At the r²SCAN level, V₂Mo₆Al [#12] shows an E above hull of 92 meV per atom, a cohesion energy of 5.29 eV atom⁻¹, a DOS at the Fermi level of 0.75 per eV per atom, a γ_bare of 15.93 mJ/(mol K²) and a density of 8.67 g/cm³.

At the r²SCAN level, Sr₂Pd₃ZnSn₄ [#115] shows an E above hull of 29 meV per atom, a cohesion energy of 3.70 eV atom⁻¹, a DOS at the Fermi level of 0.41 per eV per atom, a γ_bare of 9.7 mJ/(mol K²), a density of 7.35 g/cm³ and an E_form (SOC) of -0.660 eV atom⁻¹.

According to r²SCAN, YIr₃Al₂ [#191] has an E above hull of 100 meV per atom, a cohesion energy of 6.36 eV atom⁻¹, a DOS at the Fermi level of 0.51 per eV per atom, a γ_bare of 7.14 mJ/(mol K²), a density of 11.82 g/cm³ and an E_form (SOC) of -0.901 eV atom⁻¹.

According to r²SCAN, Pd3PtB2 [Pm] has an E above hull of 0.0 meV per atom, a cohesion energy of 5.36 eV atom⁻¹, a DOS at the Fermi level of 0.27 per eV per atom, a γ_bare of 3.72 mJ/(mol K²), a density of 11.57 g/cm³ and an E_form (SOC) of -0.288 eV atom⁻¹.